Calculated properties

Sr₂BiCu₃O₆ in P4/mmm by r²SCAN → rigidity modulus 43.7 GPa, modulus of elasticity 117 GPa, lateral contraction ratio ν 0.33, D_calc 6.55 g/cm^3, bulk modulus −V(∂P/∂V) 115 GPa, universal anisotropy index A^U 1.9